Formula, Theory, Remark, Work of separation [J/m²]
CuSe₂(101) (Pnnm) grown on MgTe₂O₅(110) (Pbcn), r²SCAN+rVV10, this method failed a lab check: work of separation, 0.374